Calculated properties

With HSEsol, we obtain for the (010) surface of Cs2In2As2O in C2/m (8.7 Å film) a surface ionization energy of 4.1 eV.
Calculations on the (110) surface of tetragonal Al2CO in I-42d with r²SCAN yield a surface ionization energy of 5.1 eV.
Calculations on the (100) surface of Sr2ZnSb2 in Cmc21 (4.6 Å film) with r²SCAN yield a surface ionization energy of 3.0 eV.
Calculations on the (001) surface of tetragonal AgMg2AlS4 in I-42m (outermost layer half a plane of Mg, subsurface 2 S, from the bulk band edges) with HSE yield a surface ionization energy of 7.8 eV.
Calculations on the (010) surface of K3LiIrO4 in C2/c with r²SCAN yield a surface ionization energy of 2.3 eV.
Calculations on the (10-10) surface of trigonal Tl3V5O14 in P31m (outermost layer O, subsurface Tl, from the bulk band edges) with r²SCAN yield a surface ionization energy of 7.4 eV.
With r²SCAN, we obtain for the (010) surface of monoclinic NaSrBO3 in P21/c (outermost layer Na, subsurface O, from the bulk band edges) a surface ionization energy of 4.3 eV.
Calculations on the (110) surface of tetragonal LaYN2 in P4/mmm with r²SCAN yield a surface ionization energy of 2.7 eV.